DFT results

K2NaAs in F-43m was studied in mBEEF, where its conventional cell volume (16 atoms) equals 457.1 Å³.

PbSnTe2 in R-3m was studied in PBEsol, where its conventional cell volume (hexagonal axes, 12 atoms) equals 387.4 Å³ and its volume per atom equals 32.29 Å³.

Within r2SCAN, Pd4Cu3Pb in I4/mmm is found to have a conventional cell volume (16 atoms) of 235.3 Å³ and a volume per atom of 14.71 Å³.

ZrTiNi2 in Pm was studied in PBEsol, where its conventional cell volume equals 59.19 Å³, its number of atoms in the cell equals 4 and its volume per atom equals 14.80 Å³.

magnesium scandium selenide spinel was studied in r²SCAN0, where its conventional cell volume equals 1385 Å³ and its number of formula units Z equals 8.

Within r²SCAN+D3(BJ), CaHgAsCl in R-3m is found to have a conventional cell volume (hexagonal axes, 24 atoms) of 591.2 Å³.

CsTl2NbSe4 in I-42m was studied in PBEsol, where its conventional cell volume equals 519.9 Å³ and its number of formula units Z equals 2.

Within GFN1-xTB (tight binding), AlB3N4 in Amm2 is found to have a conventional cell volume (Z = 2) of 122.3 Å³.

Within r²SCAN+D4, GaP in R-3m is found to have a conventional cell volume (hexagonal axes, 12 atoms) of 241.3 Å³ and a volume per atom of 20.11 Å³.

Within PET-MAD-S 1.6 (machine-learned potential), Ru4Ge3Si in R3 is found to have a conventional cell volume (hexagonal axes) of 338.5 Å³, a number of formula units Z of 3 and a volume per atom of 14.10 Å³.

Within r2SCAN, LaYAg4 in Cmmm is found to have a conventional cell volume of 273.1 Å³ and a number of formula units Z of 2.

Within r2SCAN, Nb2W7 in P-3m1 is found to have a conventional cell volume (Z = 1) of 146.9 Å³.

Within r2SCAN, Li3Ca2SbO6 in C2/m is found to have a conventional cell volume (Z = 2) of 271.4 Å³ and a volume per atom of 11.31 Å³.

Y4SiS3 in I4/mmm was studied in r2SCAN, where its conventional cell volume (16 atoms) equals 354.9 Å³.

Within r²SCAN+rVV10, HgCdO2 in C2/m is found to have a conventional cell volume of 120.2 Å³ and a number of formula units Z of 2.

rock-salt CdS in Fm-3m was studied in CHGNet 0.3.0 (machine-learned potential), where its conventional cell volume equals 166.7 Å³ and its number of formula units Z equals 4.

AgMgCrCl6 in P-31c was studied in r²SCAN+U, where its conventional cell volume equals 401.8 Å³ and its number of atoms in the cell equals 18.

Within MEAM (force field), Ni2Fe3 in Immm is found to have a conventional cell volume (Z = 2) of 115.9 Å³ and a volume per atom of 11.59 Å³.

NbRu7 in Cmm2 was studied in HSE06, where its conventional cell volume equals 219.4 Å³ and its number of formula units Z equals 2.

Within PET-OMat-S (machine-learned potential), Ba3La6Co2Cu in P-31m is found to have a conventional cell volume (12 atoms) of 461.9 Å³.

Within PBEsol, Zr5TaSi4 in P4/m is found to have a conventional cell volume of 177.3 Å³ and a number of atoms in the cell of 10.

Within r²SCAN+rVV10, W3HfSe4Te4 in Pmm2 is found to have a conventional cell volume of 291.0 Å³ and a number of formula units Z of 1.

Ca2SnO4 (calcium orthostannate) in I4/mmm was studied in PBEsol, where its conventional cell volume equals 191.9 Å³ and its number of atoms in the cell equals 14.

TaMoAu2 in Cmmm was studied in PET-OMAD-S (machine-learned potential), where its conventional cell volume (8 atoms) equals 130.3 Å³.